First-principles data

- orthorhombic TaMnGa intermetallic (space group Imma): r2SCAN tantalum electric field gradient (V_zz) 3.55 ×10²¹ V/m², quadrupole asymmetry parameter for tantalum 0.85, modulus of the tantalum nuclear quadrupole coupling e²Qq/h 272 MHz, highest-frequency Ta NQR line 53.9 MHz, manganese electric field gradient (V_zz) 1.93 ×10²¹ V/m², quadrupole asymmetry parameter for manganese 0.28
- Ca4CoN4 (space group I4/m), (120) surface: r2SCAN (remark: perhaps lowered by a distortion) surface formation energy 0.5 J m⁻²
- trigonal zinc tantalum oxide Zn4Ta2O9 (space group P-3c1): G0W0 with spin-orbit coupling theoretical E_g 5.2 eV
- ScHfZnGa (space group P4mm): r2SCAN scandium electric field gradient (V_zz) -0.87 ×10²¹ V/m², quadrupole asymmetry parameter for scandium 0.00, modulus of the scandium nuclear quadrupole coupling e²Qq/h 4.60 MHz, highest-frequency Sc NQR line 0.986 MHz, hafnium electric field gradient (V_zz) 4.37 ×10²¹ V/m², quadrupole asymmetry parameter for hafnium 0.00
- trigonal Ti6O(10-10)/hexagonal ZnO(10-10) junction: r2SCAN+rVV10 (remark: this method failed a lab check: work of separation) interfacial work of separation 3.24 J m⁻²
- orthorhombic Y3MgAl intermetallic (space group Cmcm): r2SCAN d ln μ/d ln V of the magnetic moment μ 0.13, bulk modulus B 51.9 GPa
- tetragonal Os4Ni5 intermetallic (space group I4/mmm): PET-OMat-S (machine-learned potential) Hill shear modulus 120.8 GPa, VRH-averaged elastic modulus E 314.5 GPa, second-order elastic constant C11 448.4 GPa, second-order elastic constant C12 121.1 GPa, second-order elastic constant C13 209.2 GPa, second-order elastic constant C33 415.5 GPa
- tetragonal MgCu15Zn4 intermetallic (space group P4/mmm): r2SCAN intensity reflection coefficient at 450 nm 46 %, intensity reflection coefficient at 550 nm 71 %, intensity reflection coefficient at 633 nm 87 %, intensity reflection coefficient at 650 nm 90 %